Computed values

r²SCAN+U run on La4Co3MnO12 (P-1), 300 K finished: third-order force as a percentage of the second-order force for classical thermal displacements = 15, percentage contribution of four-phonon processes to the scattering of heat-carrying phonons = 5, 100 × κC/(κP + κC) = 15
DFT-r2SCAN run on monoclinic Y4Al2O9, 600 K finished: third-order force as a percentage of the second-order force for classical thermal displacements = 20, percentage contribution of four-phonon processes to the scattering of heat-carrying phonons = 17, 100 × κC/(κP + κC) = 45
DFT-r2SCAN run on CuCrHfS4 (Imma), 600 K finished: third-order force as a percentage of the second-order force for classical thermal displacements = 26, percentage contribution of four-phonon processes to the scattering of heat-carrying phonons = 16, 100 × κC/(κP + κC) = 7
DFT-r2SCAN run on Ba2YTaO6 (I4/m), at 300 K finished: third-order force as a percentage of the second-order force for classical thermal displacements = 13, percentage contribution of four-phonon processes to the scattering of heat-carrying phonons = 22, 100 × κC/(κP + κC) = 21
DFT-r2SCAN run on CaMn2As2 (P-3m1), 600 K finished: third-order force as a percentage of the second-order force for classical thermal displacements = 29, percentage contribution of four-phonon processes to the scattering of heat-carrying phonons = 12, 100 × κC/(κP + κC) = 4
r²SCAN+rVV10 run on NbS2Br2 (P-1), 600 K finished: third-order force as a percentage of the second-order force for classical thermal displacements = 21, percentage contribution of four-phonon processes to the scattering of heat-carrying phonons = 9, 100 × κC/(κP + κC) = 6
DFT-r2SCAN run on Y2VO4(PO4) (I-4m2), 600 K finished: third-order force as a percentage of the second-order force for classical thermal displacements = 19, percentage contribution of four-phonon processes to the scattering of heat-carrying phonons = 11, 100 × κC/(κP + κC) = 12
r²SCAN+U run on MgFe2SnO6 (R3), 300 K finished: third-order force as a percentage of the second-order force for classical thermal displacements = 14, percentage contribution of four-phonon processes to the scattering of heat-carrying phonons = 3, 100 × κC/(κP + κC) = 3
DFT-r2SCAN run on Mg3MnS4 (P2/c), 600 K finished: third-order force as a percentage of the second-order force for classical thermal displacements = 27, percentage contribution of four-phonon processes to the scattering of heat-carrying phonons = 20
DFT-r2SCAN run on baddeleyite-type titanium(IV) oxide (P2_1/c), 300 K finished: third-order force as a percentage of the second-order force for classical thermal displacements = 12, percentage contribution of four-phonon processes to the scattering of heat-carrying phonons = 4, 100 × κC/(κP + κC) = 7
DFT-r2SCAN run on zirconium disulphide (ZrS2) (P2_1/m), 300 K finished: third-order force as a percentage of the second-order force for classical thermal displacements = 16, percentage contribution of four-phonon processes to the scattering of heat-carrying phonons = 4, 100 × κC/(κP + κC) = 1
DFT-r2SCAN run on SrCa2CuF8 (P-1), 300 K finished: third-order force as a percentage of the second-order force for classical thermal displacements = 20, percentage contribution of four-phonon processes to the scattering of heat-carrying phonons = 16, 100 × κC/(κP + κC) = 30
r²SCAN+rVV10 run on Pb2HgO2I2 (C2/m), 300 K finished: third-order force as a percentage of the second-order force for classical thermal displacements = 20, percentage contribution of four-phonon processes to the scattering of heat-carrying phonons = 14, 100 × κC/(κP + κC) = 7
r²SCAN+U run on Ca2CoNbO6 (P2_1/c), 300 K finished: third-order force as a percentage of the second-order force for classical thermal displacements = 14, percentage contribution of four-phonon processes to the scattering of heat-carrying phonons = 7, 100 × κC/(κP + κC) = 7
DFT-r2SCAN run on Mn2GeS4 (Pnma), at 600 K finished: third-order force as a percentage of the second-order force for classical thermal displacements = 26, percentage contribution of four-phonon processes to the scattering of heat-carrying phonons = 14, 100 × κC/(κP + κC) = 27
DFT-r2SCAN run on Ti2Ni2SnSb (I-42d), 600 K finished: third-order force as a percentage of the second-order force for classical thermal displacements = 22, percentage contribution of four-phonon processes to the scattering of heat-carrying phonons = 9, 100 × κC/(κP + κC) = 6
DFT-r2SCAN run on HgIr2S4 (Fd-3m), at 300 K finished: third-order force as a percentage of the second-order force for classical thermal displacements = 13, percentage contribution of four-phonon processes to the scattering of heat-carrying phonons = 9, 100 × κC/(κP + κC) = 3
DFT-r2SCAN run on Cu4Al (P2_13), 600 K finished: third-order force as a percentage of the second-order force for classical thermal displacements = 26, percentage contribution of four-phonon processes to the scattering of heat-carrying phonons = 14, 100 × κC/(κP + κC) = 31
r²SCAN+rVV10 run on Y2Se2S (Immm), 600 K finished: third-order force as a percentage of the second-order force for classical thermal displacements = 25, percentage contribution of four-phonon processes to the scattering of heat-carrying phonons = 13, 100 × κC/(κP + κC) = 5
DFT-r2SCAN run on Ba3Nb2O2(PO4)4 (P-1), 300 K finished: third-order force as a percentage of the second-order force for classical thermal displacements = 14, percentage contribution of four-phonon processes to the scattering of heat-carrying phonons = 22, 100 × κC/(κP + κC) = 41
DFT-r2SCAN run on perovskite rubidium copper trifluoride (I4/mcm), 300 K finished: third-order force as a percentage of the second-order force for classical thermal displacements = 26, percentage contribution of four-phonon processes to the scattering of heat-carrying phonons = 15, 100 × κC/(κP + κC) = 11
r²SCAN+rVV10 run on Sr4OI6 (P6_3mc), 300 K finished: third-order force as a percentage of the second-order force for classical thermal displacements = 20, percentage contribution of four-phonon processes to the scattering of heat-carrying phonons = 11, 100 × κC/(κP + κC) = 24
DFT-r2SCAN run on lithium hexahydroxostannate (Li2Sn(OH)6) (P2_1/c), 300 K finished: third-order force as a percentage of the second-order force for classical thermal displacements = 21
r²SCAN+U run on FeCrO3 (R-3), 600 K finished: third-order force as a percentage of the second-order force for classical thermal displacements = 19, percentage contribution of four-phonon processes to the scattering of heat-carrying phonons = 9, 100 × κC/(κP + κC) = 7